Calculated properties

With DFT (r2SCAN), we obtain for Sn₂TiV₅ (P4̄m2) a plasma frequency of 1.60 eV, a rms Fermi velocity of 1.80 ×10⁵ m/s, a resistivity times mean free path of 37.7 ×10⁻¹⁶ Ω m², a lowest plasma frequency of 1.53 eV, a highest plasma frequency of 1.73 eV and a resistivity times mean free path along best axis of 35.1 ×10⁻¹⁶ Ω m².